First-principles data

Calculations on Tl5LiBr6 (C2/m) with r2SCAN+rVV10 yield an average atomic basin volume of lithium from Bader analysis of 4.3 Å3, an average atomic basin volume of thallium from Bader analysis of 32.2 Å3 and an average atomic basin volume of bromine from Bader analysis of 37.7 Å3.